Calculated properties

Fe₃Co in Cmmm by r2SCAN with spin–orbit coupling => μ_orb of Co (spins ∥ c) 0.070 μ_B, m_orb(Co) for M ∥ a 0.069 μ_B
Y₂Ru₃Ga in R3̄m by r2SCAN with spin–orbit coupling => μ_orb of Y (spins ∥ c) -0.003 μ_B
CoPdZn₂ in P4/mmm by r2SCAN with spin–orbit coupling => μ_orb of Co (spins ∥ c) 0.065 μ_B, m_orb(Co) for M ∥ a 0.069 μ_B
Co₄Ni₄Rh in I4/mmm by r2SCAN with spin–orbit coupling => μ_orb of Co (spins ∥ c) 0.076 μ_B, μ_orb of Ni (spins ∥ c) 0.043 μ_B, m_orb(Co) for M ∥ a 0.071 μ_B, m_orb(Ni) for M ∥ a 0.045 μ_B
BaAgCuF₆ in C2 by r2SCAN with spin–orbit coupling => orbital moment per Ag atom for M ∥ [1 0 0.61] 0.090 μ_B, orbital moment per Cu atom for M ∥ [1 0 0.61] 0.044 μ_B, orbital moment per Ag atom for M ∥ [−0.58 0 1] 0.040 μ_B, orbital moment per Cu atom for M ∥ [−0.58 0 1] 0.089 μ_B
MgCoRuSn in F4̄3m by r2SCAN with spin–orbit coupling => Co orbital moment for magnetization along [110] 0.045 μ_B, Ru orbital moment for magnetization along [110] -0.001 μ_B
Co₂Pd₃ in R3̄m by r2SCAN with spin–orbit coupling => μ_orb of Co (spins ∥ c) 0.087 μ_B, m_orb(Co) for M ∥ a 0.080 μ_B
BaCa₂RhO₅ in Immm by r2SCAN with spin–orbit coupling => μ_orb of Rh (spins ∥ c) 0.050 μ_B, Rh orbital moment for magnetization along the b axis 0.047 μ_B
NbNi4Pd in F-43m by r2SCAN with spin–orbit coupling => m_orb(Ni) for M ∥ a 0.011 μ_B
NiRh₄ZnGa₂ in P4/mmm by r2SCAN with spin–orbit coupling => μ_orb of Ni (spins ∥ c) 0.081 μ_B, m_orb(Ni) for M ∥ a 0.088 μ_B
La₁₂Co₆Al in Im3̄ by r2SCAN with spin–orbit coupling => μ_orb of Co (spins ∥ c) 0.041 μ_B, Co orbital moment for magnetization along the b axis 0.044 μ_B
Hf3MnB7 in Cmcm by r2SCAN with spin–orbit coupling => m_orb(Mn) for M ∥ a 0.068 μ_B, Mn orbital moment for magnetization along the b axis 0.035 μ_B